DFT results

SnHfCd₂O₆ (R3) was studied in DFT (r2SCAN), where its electron effective mass equals 0.29 m_e. Within revPBE, NiRuHfSi₂ (I4̄m2) is found to have a density of states within about 0.2 eV of the Fermi level of 0.482 states/eV per atom. K2Y4Cu4Se9 (C2/m) was studied in hybrid DFT (HSE06), where its computed band gap equals 1.59 eV. hexagonal tantalum diboride (-2% equibiaxial strain in (112̄0)) was studied in DFT (r2SCAN), where its resistivity at 300 K equals 9.9 μΩ cm. In the lab, unstrained TaB2 (P6/mmm) shows a resistivity of 33 μΩ cm (298 K).